Simulation summary

Compound & Symmetry & System & Method & Remark & Result \\
\hline
SnCoZnF$_{6}$ & P312, no. 149 & - & r2SCAN+U & - & occupation n_3d per Zn atom 10; DOS-weighted average of E − E$_{VBM}$ over occupied Zn 3d states -4.61 eV; occupation n_3d per Co atom 7.1; DOS-weighted average of E − E$_{VBM}$ over occupied Co 3d states -2.62 eV; occupation n_5s per Sn atom 1.9; DOS-weighted average of E − E$_{VBM}$ over occupied Sn 5s states -3.31 eV \\
AuNCO & Pm, no. 6 & - & rev-vdW-DF2 & - & E$_{form}$ 0.52 eV/atom \\
TiHf$_{3}$Te$_{8}$ & - & 2D sheet & HSE12 & - & electron affinity (EA) 4.67 eV \\
Ru$_{2}$Ta$_{2}$Y & I4/mmm, no. 139 & - & r2SCAN & - & Y 4d projected DOS at the Fermi level (states/eV per Y atom) 0.68; Ta 5d projected DOS at the Fermi level (states/eV per Ta atom) 0.66; Ru 4d projected DOS at the Fermi level (states/eV per Ru atom) 0.32 \\
Pb3Zn3V2TeO14 & P321 & - & r2SCAN & - & bulk modulus K 64 GPa \\
ZnCu$_{7}$Si$_{2}$ & I4/mmm, no. 139 & - & r2SCAN & - & resistivity–mean free path product along the worst axis 21.3 ×10⁻¹⁶ Ω m² \\
Sc$_{4}$As$_{3}$P & Cmmm, no. 65 & - & r2SCAN & - & C$_{11}$ 174 GPa; C$_{12}$ 36.7 GPa; C$_{13}$ 72.2 GPa; C$_{22}$ 210 GPa; C$_{23}$ 36.9 GPa; C$_{33}$ 174 GPa \\
Ga$_{3}$PAs$_{2}$ & C222, no. 21 & - & HSE06 & - & calculated widest gap in the density of states around E$_{F}$ 1.797 eV; calculated occupied-unoccupied gap 1.797 eV \\
AgTeAt & C2/m, no. 12 & - & r2SCAN+rVV10 & - & effective electron mass at 6° to the c direction 3.4 m0; electron mass transverse to that direction 0.11 m0 \\
SnMgSb$_{2}$ (110) surface & I-42d, no. 122 & 9.2 Å slab & PBEsol & - & surface electron affinity (EA) 4.42 eV \\
SnHSe$_{2}$ & Pm, no. 6 & - & r2SCAN+rVV10 & - & ⟨q$_{Bader}$⟩(Sn) 1.09 e; ⟨q$_{Bader}$⟩(H) -0.02 e; ⟨q$_{Bader}$⟩(Se) -0.53 e \\
amorphous NdO$_{0.91}$N$_{0.39}$/4H-SiC stack & - & - & r2SCAN with hybrid band edges & a learned potential made the glass; 4f levels left out & hole injection barrier 0.248 eV \\
AuAsO$_{4}$ & C2/c, no. 15 & Ge dopant on an As site & r2SCAN with HSE06 band edges & further charges may be stable & unpaired-spin count for q = 0 1; unpaired-spin count for q = -1 0.00 \\
Ga$_{2}$ZnSc$_{2}$ & C2/m, no. 12 & - & r2SCAN & - & logarithmic derivative of the magnetic moment with respect to volume 0.30; bulk modulus B 88.4 GPa \\
Ni$_{3}$Co$_{3}$Nb$_{2}$ & Pmmm, no. 47 & - & r2SCAN & - & unscreened Drude ħω_p 3.07 eV; lowest of the three principal unscreened plasma energies 2.82 eV; lowest-energy plasmon 9.80 eV; solar absorptance at zero transmittance 36 %; luminous transmittance T$_{lum}$ for a 10 nm thin film 8 %; spectral width of the hyperbolic regime 0.00 eV \\
Zn$_{8}$S$_{5}$Se$_{3}$ & Pmm2, no. 25 & Li dopant on a Zn site (site 4 of 5), 1/16 substitution & r2SCAN+SOC & doubtful: it includes the strain energy of another functional's geometry & substitution energy 0.47 eV \\
Ga$_{3}$AgSr$_{4}$ & Pmm2, no. 25 & - & r2SCAN & - & absorption cross section per particle volume (C$_{abs}$/V) for a small sphere immersed in water, 400 to 700 nm 29 μm²/μm³; absorption cross section per particle volume (C$_{abs}$/V) for a small sphere immersed in water, 700 to 1350 nm 8.8 μm²/μm³ \\
Ga$_{3}$Ni$_{4}$Y$_{2}$Si & P-4m2, no. 115 & - & r2SCAN & - & saturation magnetization 0.045 T; spin polarisation at the Fermi level 5 % \\
tetragonal Sn (110)/cubic Ge (100) interface & - & - & r2SCAN+rVV10 & this method failed a lab check: work of separation & ideal work of separation 1.38 J/m2 \\
PuCaCl$_{6}$ & R-3, no. 148 & - & r2SCAN+U & - & site-projected magnetic moment of Pu 3.87 μ_B \\
CsMnCl3 & R3m & Cu substituting for Mn (site 2 of 3), 1 in 6 & PBEsol & doubtful: the moment doesn't fit the electron count, so bands are partly filled on this k-mesh & total magnetization of the cell 5.814 μ_B; maximum site-projected spin moment 4.360 μ_B \\
Cu$_{2}$Fe$_{3}$NbP$_{6}$O$_{24}$ & P1, no. 1 & - & r2SCAN+U & - & m$_{e}$* at 12° from a 19 m0 \\
Pt$_{5}$BaAs & P4/mmm, no. 123 & - & r2SCAN & - & shear modulus μ 27 GPa; tensile modulus 75 GPa \\
Na2BaCoV2O8 & P-3 & - & HSE06 & - & calculated minimum direct band gap 3.93 eV \\